| crystal | symmetry | case | theory | remark | result | measured |
|---|---|---|---|---|---|---|
| Hf-Pt-Au compound HfPt5Au2 | I4/mmm, no. 139 | - | r²SCAN | - | G 62.1 GPa; Young's modulus 170 GPa; Poisson's ratio ν 0.37; D_calc 19.7 g cm⁻³; bulk modulus 214 GPa; universal anisotropy index A^U 0.54 | - |
| tantalum carbide (Ta3C2) | R-3c, no. 167 | - | TM | doubtful: it includes the strain energy of another functional's geometry | enthalpy of formation -0.67 eV atom⁻¹ | - |
| Cu(HSeO3)2 | P2_1/c, no. 14 | temperature: 300 K | r2SCAN+rVV10 | - | κ_L,a 1.9 W/(m·K) | - |
| orthorhombic perovskite CaTiO3 | - | - | r²SCAN | - | hull distance 0.0 meV atom⁻¹; E_coh per atom 6.51 eV atom⁻¹; D_calc 4.05 g cm⁻³ | density = 4.1 g/cm³ (orthorhombic phase II, 298 K) |
| KLiRuF6 | P312 | - | r²SCAN | - | EFG asymmetry parameter η at the Ru site 0.00; Ru NQCC (absolute value) 281 MHz; Ru NQR frequency ν_NQR (highest line) 84.4 MHz; EFG V_zz (F) 13.0 ×10²¹ V/m²; EFG asymmetry parameter η at the F site 0.28 | - |
| wurtzite AlN | P63mc | C on N's site next to a vacancy of N | HSE | - | E(3+/2+) - E_VBM 0.13 eV; E_CBM - E(3+/2+) 5.46 eV; E(2+/+) - E_VBM 1.43 eV; E_CBM - E(2+/+) 4.17 eV; E(+/0) - E_VBM 1.50 eV; E_CBM - E(+/0) 4.10 eV | - |
| Ti-Re-Ni compound Ti4Re3Ni | Im-3m, no. 229 | - | r²SCAN | the magnetic order is undecided | maximum magnetic moment on an individual atom 0.34 μB; magnetization 0.04 T; magnitude of the spin polarisation of the Fermi-level density of states 5 %; energy change from FM to the most stable non-FM ordering 3 meV per magnetic atom | - |
| BaZn2(BO3)2 | P212121 | - | r2SCAN shifted to the HSE06 gap | - | lowest photon energy with direct absorption coefficient α_dir ≥ 1 μm⁻¹ 5.65 eV; theoretical absorption onset relative to the band gap 0.44 eV; lowest photon energy with direct absorption coefficient α_dir ≥ 10 μm⁻¹ 6.73 eV; direct contribution to the absorption coefficient at 589 nm 0.00 per μm; limiting efficiency of a 0.5-micrometre-thick solar cell based on the direct absorption spectrum 0.0 % | - |
| titanium palladium carbide (Ti5Pd2C4) | R-3m, no. 166 | (0001)-oriented surface, slab: large | r²SCAN | - | F adsorption energy (r2SCAN) 0.12 eV | - |
| In4SSe5 | C2/m | - | GGA-PBEsol | - | min. optical phonon freq. at Γ (imag. as negative) -57.10 cm-1 | - |
| barium dysprosium iron oxide (BaDyFe4O7) | P2_1, no. 4 | - | r2SCAN+U | - | K_0 118 GPa | - |
| rubidium silver aluminum iodide (Rb2AgAlI6) | Fm-3m, no. 225 | - | HSE | - | theoretical E_g^dir 0.797 eV | - |
| L12 TaCo3 | - | - | r²SCAN | - | D_calc 12.54 g cm⁻³; total DOS at the Fermi energy 0.67 per eV per atom | density = 12.25 g/cm³ (α, Cu3Au type, X-ray density, metastable phase, X-ray diffraction) |
| Li2Y2SiS6 | Cc, no. 9 | - | SevenNet-0 (machine-learned potential) | - | enthalpy of formation -1.46 eV atom⁻¹ | - |
| lithium neodymium erbium selenide (Li2NdErSe4) | P2/m, no. 10 | - | r²SCAN | - | shortest Li–Se bond length 2.82 angstrom; shortest Er–Se bond length 2.84 angstrom; shortest Nd–Se bond length 2.93 angstrom | - |
| P63/mmc Hf(0001) on C2/c SrSiO3(10-1) | - | - | r2SCAN+rVV10 | this method failed a lab check: work of separation | separation work 1.21 J/m2 | - |